DFT results

Task: estimate the HSE06+SOC result for HgZnSe2 (space group Pmn21).
Answer: undoped electrical conductivity over relaxation time at 600 K 0.0011 ×10¹⁸ per Ω m s and undoped electrical conductivity over relaxation time at 900 K 0.029 ×10¹⁸ per Ω m s